Computed values

According to DFT-PBEsol, rhombohedral Ge3SiC (R3m) has a volume of the conventional unit cell (hexagonal axes) of 532.9 Å³ and a number of formula units Z of 6.
At the revPBE level, monoclinic Tl2TeI6 (P21/c) (remark: it relaxed far from the starting structure) shows a cell volume V of 997.0 Å³ and a number of atoms in the cell of 18.
According to DFT-PBEsol, cubic IrRhIn2 (Fm-3m) has a unit cell volume of 262.4 Å³, a number of formula units Z of 4 and a volume per atom of 16.40 Å³.
According to r²SCAN+D3(BJ), monoclinic C8H8Cl4 (P21/c) has a unit cell volume of 478.6 Å³, a number of atoms in the cell of 40 and a volume per atom of 11.97 Å³.
At the rVV10 level, monoclinic C8H18N2Se4 (C2/m) shows a volume of the unit cell (Z = 2) of 750.0 Å³.
According to SevenNet-l3i5 (machine-learned potential), rhombohedral ordered Mg0.5Zn0.5SnO3 (R3) has a unit cell volume (hexagonal axes) of 355.0 Å³, a number of atoms in the cell of 30 and a volume per atom of 11.83 Å³.
At the r²SCAN+rVV10 level, monoclinic NaMg2GaTe4 (Pc) shows a conventional cell volume (16 atoms) of 539.7 Å³.
At the r²SCAN+SOC level, orthorhombic W4TiC5 (Amm2) shows a cell volume of 209.1 Å³, a number of formula units Z of 2 and a volume per atom of 10.46 Å³.
According to r²SCAN+D3, AuCl3 (P21/c) has a unit cell volume (16 atoms) of 418.6 Å³.
According to PET-MAD-S 1.6+D3(BJ) (machine-learned potential), orthorhombic SiSe2 (Ibam) has a cell volume (12 atoms) of 337.0 Å³.
According to DFT-r2SCAN, orthorhombic Ba4In3Al (Pmm2) has a volume of the conventional unit cell of 325.1 Å³ and a number of formula units Z of 1.
At the DFT-r2SCAN level, trigonal SrCa3Al3Si5 (P3m1) shows a cell volume of 269.6 Å³ and a number of formula units Z of 1.
According to PET-OMat-S (machine-learned potential), CdAg3 (Pm-3m) has a volume of the conventional unit cell of 74.28 Å³ and a number of formula units Z of 1.
According to MACE-MPA-0 (machine-learned potential), HfRuFe4 (F-43m) has a conventional cell volume (Z = 4) of 323.0 Å³.
At the DFT-PBE level, CaHfF6 (Fm-3m) shows a cell volume V (Z = 4) of 633.6 Å³.
At the r²SCAN+rVV10 level, triclinic C6H4S4 (P-1) shows a cell volume V of 780.4 Å³, a number of formula units Z of 4 and a volume per atom of 13.93 Å³.
At the DFT-PBEsol level, Pt3AgGa2 (P4/mmm) shows a cell volume of 89.69 Å³ and a number of formula units Z of 1.
According to DFT-r2SCAN, Ge5Si (I-4m2) has a unit cell volume (12 atoms) of 267.3 Å³.
According to r²SCAN+rVV10, Cr3Si11O16Se9 (C2/m) has a volume of the conventional unit cell of 2746 Å³, a number of atoms in the cell of 156 and a volume per atom of 17.60 Å³.
At the DFT-r2SCAN level, c-BP shows a volume of the conventional unit cell (8 atoms) of 93.09 Å³.
According to PBEsol+D3, tetragonal Ba2Al4Si3Sn (P-4m2) has a volume of the conventional unit cell of 223.4 Å³ and a number of formula units Z of 1.
At the DFT-PBE level, cubic RbNiF3 (Pm-3m) shows a unit cell volume of 70.05 Å³, a number of formula units Z of 1 and a volume per atom of 14.01 Å³.
At the DFT-r2SCAN level, SrAg3Ga9 (C2/m) shows a volume of the conventional unit cell of 490.6 Å³ and a number of formula units Z of 2.
According to r²SCAN0, tetragonal LiBa4AgC2O10 (I-42m) has a unit-cell volume of 514.9 Å³ and a number of atoms in the cell of 36.
According to DFT-r2SCAN, monoclinic Cu2CdSiSeS3 (Cm) has a volume of the conventional unit cell (16 atoms) of 317.8 Å³ and a volume per atom of 19.86 Å³.
At the r²SCAN+D3(BJ) level, orthorhombic GaAlNP (Pmn21) shows a cell volume V (8 atoms) of 120.5 Å³.
According to MACE-MPA-0 (machine-learned potential), trigonal TiCr2SiC4 (P3m1) has a conventional cell volume (Z = 1) of 86.51 Å³ and a volume per atom of 10.81 Å³.
According to PBE+U, orthorhombic KVO3 (Pbcm) has a cell volume of 336.4 Å³ and a number of atoms in the cell of 20.
At the DFT-r2SCAN level, tetragonal FeO2 (I41/amd) shows a unit cell volume of 267.6 Å³, a number of atoms in the cell of 24 and a volume per atom of 11.15 Å³.
At the SOGGA level, rhombohedral CaTiO3 (R-3) shows a unit cell volume (hexagonal axes, Z = 6) of 357.7 Å³ and a volume per atom of 11.92 Å³.
At the MACE-MPA-0+D3(BJ) (machine-learned potential) level, orthorhombic KInO2 (Pna21) shows a cell volume V (Z = 4) of 286.7 Å³ and a volume per atom of 17.92 Å³.
According to DFT-r2SCAN, trigonal SrLa3Al8 (P3m1) has a unit-cell volume of 272.8 Å³ and a number of formula units Z of 1.